[r2SCAN+rVV10] AlMnTe4 in P2/m, #10: E_exfol = 20.7 meV Å⁻², E_exf per atom = 92 meV/atom, E_exf (unrelaxed layer) = 28.7 meV Å⁻², monolayer DOS at EF = 0.26 per eV per atom, Φ_monolayer = 5.32 eV
[r2SCAN+D4] GeNb3Te6 in Pnma, #62: E_exfol = 18.3 meV Å⁻², exfoliation energy without dispersion correction = 5.95 meV Å⁻²
[r2SCAN+rVV10] V2HgO2F8 in P-1, #2: E_exfol = 16.7 meV Å⁻², E_exf per atom = 32 meV/atom, ionisation energy of the monolayer = 9.95 eV, monolayer EA = 6.52 eV
[r2SCAN+rVV10] InGeIBr4 in C2/m, #12: E_exfol = 8.7 meV Å⁻², E_exf per atom = 56 meV/atom, E_exf (unrelaxed layer) = 11.5 meV Å⁻², ionisation energy of the monolayer = 6.64 eV
[r2SCAN+rVV10] ZnAu3Ba8 in R-3m, #166: E_exfol = 28.8 meV Å⁻², E_exf per atom = 189 meV/atom, monolayer DOS at EF = 0.67 per eV per atom, Φ_monolayer = 2.57 eV, geometric thickness of one layer (without vdW radii) = 3.43 Å
[r2SCAN+U+rVV10] V2O5H2 in C2/m, #12: E_exfol = 60.2 meV Å⁻², E_exf per atom = 116 meV/atom, E_exf (unrelaxed layer) = 77.4 meV Å⁻², ionisation energy of the monolayer = 5.17 eV
[r2SCAN+rVV10] Ge2Te3 in P-31m, #162: E_exfol = 22.2 meV Å⁻², exfoliation energy without dispersion correction = 6.55 meV Å⁻²
[r2SCAN+rVV10] MgPTe3 in R-3: E_exfol = 16.4 meV Å⁻², E_exf per atom = 69 meV/atom, ionisation energy of the monolayer = 5.54 eV, monolayer EA = 4.28 eV
[r2SCAN+U+rVV10] Fe2MnO4 in P3m1, #156: E_exfol = 35.3 meV Å⁻²
[r2SCAN+U+rVV10] Co2(SeO3)(TeO3) in R3: E_exfol = 19.4 meV Å⁻²
[r2SCAN+rVV10] C7H4O2SZn in C2/c, #15: E_exfol = 8.8 meV Å⁻², E_exf per atom = 8 meV/atom, ionisation energy of the monolayer = 4.85 eV, monolayer EA = 1.82 eV, geometric thickness of one layer (without vdW radii) = 13.19 Å
[r2SCAN+rVV10] C26H22Bi2Br6S4 in P-1: E_exfol = 12.7 meV Å⁻², E_exf per atom = 26 meV/atom, ionisation energy of the monolayer = 5.39 eV
[r2SCAN+rVV10] BiSbTeSe2 in R3m, #160: E_exfol = 20.5 meV Å⁻², E_exf per atom = 62 meV/atom, electrostatic potential step across the monolayer = 0.64 eV, geometric thickness of one layer (without vdW radii) = 7.03 Å
[r2SCAN+rVV10] Sr2CaZn2Ge2 in R-3m: E_exfol = 57.2 meV Å⁻², E_exf per atom = 130 meV/atom, monolayer DOS at EF = 0.22 per eV per atom, energy overlap between the valence and conduction bands of a single layer = 0.14 eV, Φ_monolayer = 3.10 eV
[r2SCAN+rVV10] HfScTe4 in P2/m, #10: E_exfol = 22.3 meV Å⁻², E_exf per atom = 102 meV/atom, monolayer DOS at EF = 0.28 per eV per atom, Φ_monolayer = 5.78 eV, geometric thickness of one layer (without vdW radii) = 3.60 Å
[r2SCAN+rVV10] Bi5O7F in P-1, #2: E_exfol = 23.2 meV Å⁻², E_exf per atom = 47 meV/atom, ionisation energy of the monolayer = 4.79 eV